Within DFT (PBEsol), hexagonal PdSiTi in P-6m2, #187 (keeping the ScPdSi lattice) (remark: doubtful: this method may have relaxed the cell to another structure than the given one) is found to have a directionally averaged bare plasma frequency of 3.469 eV, a Drude plasma frequency for light polarized in the basal plane of 2.861 eV, an intraband plasma frequency ωp (E ∥ c) of 4.441 eV, a directionally averaged resistivity–mean free path product of 15.14 10⁻¹⁶ Ω m², a basal-plane resistivity scaling figure of merit (ρ0λ) of 20.79 10⁻¹⁶ Ω m² and a ρ0λ along c of 9.803 10⁻¹⁶ Ω m².